Calculated properties

Within r²SCAN+rVV10, BAsSe4 (I-4) is found to have a number of electrons in occupied 2p states per B atom of 2.4, a number of electrons in occupied 4s states per As atom of 1.6, a VBM-referenced center of mass of the occupied As 4s partial DOS of -12.47 eV, a number of electrons in occupied 4p states per As atom of 2.9, a number of electrons in occupied 4p states per Se atom of 4.2 and a VBM-referenced center of mass of the occupied Se 4p partial DOS of -2.78 eV.

Within HSE06 hybrid DFT, Zn on the As site in ZnK4As2 (R-3m) is found to have an ε(+/0) − Ev of 0.83 eV and an Ec − ε(+/0) of 0.60 eV.

cubic Al(100) covered by monoclinic Al2O3(100) was studied in r²SCAN+rVV10 (remark: an idealized interface; this method failed its lab check), where its reciprocal of the relaxed-ion interface capacitance per unit area equals 2.6 m²/F and its extra SiO₂-equivalent thickness with electronic and lattice screening equals 0.9 Å.

Within r²SCAN+rVV10, VCuRb2Se4 (Fddd) is found to have a splitting of the top two valence bands of 0.00 eV.